Calculated properties

Crystal & Symmetry & System & Functional & Remark & Magnetic moment [Bohr magnetons per atom] \\
\hline
monoclinic Fe$_4$Pd$_5$Pt$_2$ & C2/m, monoclinic & - & r2SCAN & - & 1.39 \\
MnGaAl & P42/mmc & - & PBEsol+SOC & - & 0.42 \\
orthorhombic Br$_2$Ce$_2$NS & Pmc2$_1$, orthorhombic & - & r²SCAN+rVV10 & - & 0.00 \\
rhombohedral Ba$_4$O$_{12}$Ru$_3$Ti & R$\bar{3}$m, rhombohedral & - & r2SCAN & - & 0.00 \\
pyrochlore La$_2$O$_7$Ti$_2$ & Fd$\bar{3}$m, cubic & - & HSE06 & - & 0.00 \\
rhombohedral Fe$_6$Ga & R$\bar{3}$m, rhombohedral & - & r2SCAN & - & 2.17 \\
Zr3PtB3 & C2/m & - & r2SCAN & - & 0.00 \\
Cr(BF4)2 & C2/c & - & r²SCAN+U & - & 0.36 \\
VPd3 & P63/mmc & (0001) surface, 8.8 Å film & PBEsol & - & 0.21 \\
monoclinic Ba$_2$K$_3$O$_6$Pu & C2/m, monoclinic & - & r2SCAN & - & 0.00 \\
tetragonal IrRh$_3$Sb$_4$Sr$_2$ & P$\bar{4}$m2, tetragonal & - & r2SCAN & - & 0.00 \\
trigonal Ca$_2$O$_4$Si & P$\bar{3}$m1, trigonal & - & r2SCAN & - & 0.00 \\
monoclinic AuF$_6$Zn & P2$_1$/c, monoclinic & - & r2SCAN & - & 0.00 \\
tetragonal Al$_2$Co$_2$Ti & I4/mmm, tetragonal & at 2 GPa & r²SCAN-L & - & 0.55 \\
MgRhCo2C & P4/mmm & +0.75% biaxial strain in the (001) plane & LDA & doubtful: the smearing may have much effect on the result & 0.11 \\
CsFeInCl6 & C2 & - & r²SCAN+U+rVV10 & - & 0.44 \\
rhombohedral AgC$_4$Mn$_3$O$_{12}$ & R32, rhombohedral & - & r²SCAN+U & - & 0.70 \\
Eu2Co3RuSi4 & C222 & +3% uniaxial strain along [010] & PBEsol & - & 1.36 \\
NiCoAl4 & P3m1 & - & PBEsol+SOC & - & 0.10 \\
orthorhombic Cs$_2$O$_6$SeW & Pnma, orthorhombic & - & HSE06 & - & 0.00 \\
rhombohedral CoO$_3$Ti & R3c, rhombohedral & - & r²SCAN+U & - & 0.00 \\
trigonal AlCo$_2$Ge$_2$ & P$\bar{3}$m1, trigonal & - & r²SCAN+rVV10 & - & 0.00 \\
SrYbSi4N7 & P63mc & - & r2SCAN & - & 0.08 \\
monoclinic NbO$_4$Yb & C2/c, monoclinic & - & r2SCAN & - & 0.17 \\